First-principles data

ordered Cd0.2Zn0.8S in P3m1, H at an interstitial site (H_i) by r2SCAN with HSE06 band edges => (1+/1-) transition level above the valence band 1.58 eV, (1+/1-) transition level below the conduction band 0.99 eV
AgAlCd2S4 in I-42m, Cd-site Dy (Dy_Cd) by HSE06 hybrid DFT (remark: 4f levels left out) => (1+/0) donor level above the valence band 2.43 eV, (1+/0) donor level below the conduction band 0.04 eV
orthorhombic N5Ta3, H at an interstitial site (H_i) by HSE06 hybrid DFT => (1+/0) donor level above the valence band 2.24 eV, (1+/0) donor level below the conduction band 0.00 eV
IrSb2 in P21/c, Sb-site C (C_Sb), site 4e at 0.16 0.64 0.32 by r2SCAN with HSE06 band edges => (1+/0) donor level above the valence band 0.44 eV, (1+/0) donor level below the conduction band 0.32 eV
langasite-type Ga5La3O14Sn, O-site N (N_O), site 6g at 0.08 0.23 0.76 by HSE06 hybrid DFT (remark: By its imaginary polar vibration the perfect crystal would distort at 0 K, and these numbers are for the undistorted form) => (3+/2+) triple donor level above the valence band 1.24 eV, (3+/2+) triple donor level below the conduction band 3.93 eV, (0/1-) acceptor level above the valence band 2.36 eV, (0/1-) acceptor level below the conduction band 2.82 eV
scheelite-type MoO4Sr, O-site Cl (Cl_O) by HSE06 hybrid DFT => (1+/0) donor level above the valence band 3.33 eV, (1+/0) donor level below the conduction band 1.91 eV
Al4GeO8 in C2/m, vacancy on the O sublattice (V_O), site 4i at 0.36 0 0.54 by HSE06 hybrid DFT (remark: further charges may be stable) => (2+/0) transition level above the valence band 3.86 eV, (2+/0) transition level below the conduction band 2.09 eV
MgS4Sc2 in Fd-3m, vacancy on the S sublattice (V_S) by DD-RSH-CAM (remark: further charges may be stable) => (2+/0) transition level above the valence band 2.65 eV, (2+/0) transition level below the conduction band 0.59 eV
BeCN2 in I-42d, interstitial N (N_i) by HSE06 hybrid DFT => (2-/3-) triple acceptor level above the valence band 5.34 eV, (2-/3-) triple acceptor level below the conduction band 0.47 eV
Mg2Te3Zn in Cc, Zn-on-Te antisite defect (Zn_Te), site 4a at 0.38 0.08 0.14 by HSE06 hybrid DFT => (1-/2-) double acceptor level above the valence band 2.64 eV, (1-/2-) double acceptor level below the conduction band 0.29 eV
Ba4In2Se5Te2 in P4/mbm, vacancy on the Ba sublattice (V_Ba), site 4g at 0.15 0.66 0 by DD-RSH-CAM (remark: further charges may be stable) => (0/2-) transition level above the valence band 1.04 eV, (0/2-) transition level below the conduction band 2.03 eV
AuAlSe2 in Ibam, interstitial H by DD-RSH-CAM (remark: further charges may be stable) => (1+/1-) transition level above the valence band 1.01 eV, (1+/1-) transition level below the conduction band 1.47 eV
α-quartz O2Si, Ge-S pair (Ge_Si–S_O) by PBE0 => (1+/0) donor level above the valence band 1.72 eV, (0/1-) acceptor level above the valence band 7.24 eV
AsBePSn in I212121, Be-site Al (Al_Be) by HSE06 hybrid DFT => (1+/0) donor level above the valence band 1.35 eV, (1+/0) donor level below the conduction band 0.03 eV
Ag2InO4Sc in P-3m1, O-site F (F_O), site 2d at 1/3 2/3 0.08 by HSE06 hybrid DFT => (1+/0) donor level above the valence band 2.13 eV, (1+/0) donor level below the conduction band 0.05 eV
beta-N4Si3 in P63/m, Al-Si pair (Al_Si–Si_N) by PBE0 (remark: Al_Si–Si_N(+4) may not be converged) => (4+/2+) transition level above the valence band 0.79 eV
Ga2O7Si2 in P21/c, vacancy on the O sublattice (V_O), site 4e at 0.3 0.51 0.15 by DD-RSH-CAM (remark: further charges may be stable) => (2+/0) transition level above the valence band 4.92 eV, (2+/0) transition level below the conduction band 3.11 eV
hafnon (HfO4Si), hafnium–oxygen divacancy (V_Hf–V_O) by HSE06 hybrid DFT (remark: the host may rearrange around v_Hf–v_O(+2)) => (2+/0) transition level above the valence band 1.20 eV, (2+/0) transition level below the conduction band 6.04 eV
GaInO4Zn in Cmcm, Zn-site Li (Li_Zn) by DD-RSH-CAM => (0/1-) acceptor level above the valence band 2.14 eV, (0/1-) acceptor level below the conduction band 1.93 eV
F4La2S2Sr in I4/mmm, S-site Cl (Cl_S) by r2SCAN with HSE06 band edges (remark: further charges may be stable) => (1+/0) donor level above the valence band 2.70 eV, (1+/0) donor level below the conduction band 0.04 eV
S3Sr2Zn in Pnma, Zn-on-Sr antisite defect (Zn_Sr), site 4c at 0.24 0.25 0.96 by HSE06 hybrid DFT => (2+/0) transition level above the valence band 0.46 eV, (2+/0) transition level below the conduction band 2.91 eV, (0/1-) acceptor level above the valence band 2.86 eV, (0/1-) acceptor level below the conduction band 0.52 eV, (1-/2-) double acceptor level above the valence band 3.15 eV, (1-/2-) double acceptor level below the conduction band 0.22 eV
hydrogenated amorphous silicon, with 10% H, holes trapped by the film itself, mean over sites by r2SCAN meta-GGA (remark: the same calculation in HSE06 failed its lab check in oxides; a learned potential made the glass) => (1+/0) donor level above the valence band 0.05 eV
H6LiN3Na2 in P42/m, Li-site Mg (Mg_Li) by HSE06 hybrid DFT => (1+/0) donor level above the valence band 3.96 eV, (1+/0) donor level below the conduction band 0.03 eV
Cu3P4S3Br3 in Pnma, interstitial H by r2SCAN with HSE06 band edges => (1+/0) donor level above the valence band 0.75 eV, (1+/0) donor level below the conduction band 1.95 eV, (0/1-) acceptor level above the valence band 1.62 eV, (0/1-) acceptor level below the conduction band 1.09 eV